DFT results

MACE-MPA-0+D3(BJ) (machine-learned potential) gives BaZnO2 (Pna2_1, no. 33) a unit cell volume (Z = 4) of 281.4 Å³. DFT-r2SCAN gives Cu2AgZn (Fm-3m, no. 225) a unit cell volume of 215.8 Å³ and a number of atoms in the cell of 16. DFT-r2SCAN predicts that NaTaS2 (P63/mmc) has a unit cell volume (Z = 2) of 140.7 Å³. MACE-MPA-0 (machine-learned potential) gives LiLu2NbO6 (R3) a unit cell volume (hexagonal axes) of 390.8 Å³ and a number of atoms in the cell of 30. DFT-PBEsol predicts that Ru3Co (Imm2, no. 44) has a unit cell volume (Z = 2) of 100.6 Å³. PBEsol+D3 predicts that Zn2SbPI2 (Pm, no. 6) has a unit cell volume (Z = 1) of 176.1 Å³ and a volume per atom of 29.34 Å³. r2SCAN+SOC gives Ag3Al5 (P2/m, no. 10) a unit cell volume (8 atoms) of 131.1 Å³ and a volume per atom of 16.38 Å³. DFT-HSE06 gives Ag2CdSnSe2S2 (Pm, no. 6) a unit cell volume of 214.6 Å³ and a number of formula units Z of 1.